Simulation summary

We ran DFT (r2SCAN) on Ca5In (P4/mmm) and found that its states at the Fermi level per eV per atom of its element (Ca 3d) is 0.53, its states at the Fermi level per eV per atom of its element (In 5s) is 0.068 and its states at the Fermi level per eV per atom of its element (In 5p) is 0.51.
When HfAuGa (P-6m2) is calculated with HSE06 with spin–orbit coupling, the undoped Seebeck coefficient (300 K) is -14 μV/K, the undoped Seebeck coefficient (600 K) is -17 μV/K and the undoped Seebeck coefficient (900 K) is -14 μV/K.
We ran DFT (r2SCAN) on Zr2MnFe3 (R-3m) and found that its interband ε2 (3 eV) is 15 and its interband ε2 (5 eV) is 10.
When K2(N3)Cl (P4/mbm) is calculated with DFT (r2SCAN), the nearest neighbours (N–N) is 1.17 Å, the nearest neighbours (K–N) is 2.90 Å and the nearest neighbours (K–Cl) is 3.38 Å.